K2AgMgBr5 in Cmc21 was studied in r2SCAN+rVV10, where its average net Bader charge per K atom equals 0.85 e, its average net Bader charge per Ag atom equals 0.47 e, its average net Bader charge per Mg atom equals 1.70 e and its average net Bader charge per Br atom equals -0.77 e. Within DFT-r2SCAN, MnCo5Zn2 in I4/mmm is found to have an average net Bader charge per Mn atom of 0.49 e, an average net Bader charge per Co atom of -0.13 e and an average net Bader charge per Zn atom of 0.07 e. trigonal Al2AgNi3Zr2 in P3m1, No. 156 was studied in DFT-r2SCAN, where its average net Bader charge per Zr atom equals 1.63 e, its average net Bader charge per Ni atom equals -1.63 e, its average net Bader charge per Ag atom equals -1.27 e and its average net Bader charge per Al atom equals 1.44 e. Within r2SCAN+rVV10, C2H14N2Nd2O16S4 in P21/c is found to have an average net Bader charge per N atom of -1.15 e, an average net Bader charge per H atom of 0.43 e, an average net Bader charge per Nd atom of 2.36 e, an average net Bader charge per C atom of 0.31 e, an average net Bader charge per S atom of 3.36 e and an average net Bader charge per O atom of -1.40 e.